Simulation summary

According to HSE06+D3(BJ), C₁₇H₂₂O₅S [P1, no. 1] (under 6 GPa pressure) (remark: doubtful: the cell isn't fully relaxed) has a calculated band gap of 4.43 eV.
At the r2SCAN+rVV10 level, intermetallic BaSrAu [I4mm, no. 107] shows a CIELAB lightness of 82, an a* (CIELAB colour) of 0.00, a color parameter b* of 18 and a C* (CIELAB color) of 18.
At the DFT-r2SCAN level, Ba2Ca3Al3Ge4 [P-62m] shows an Im ε_inter at ħω = 3 eV of 16 and an Im ε_inter at ħω = 5 eV of 7.1.
At the DFT-r2SCAN level, intermetallic SrAu₅ [P6/mmm, no. 191] shows a bulk modulus B_0 of 104 GPa.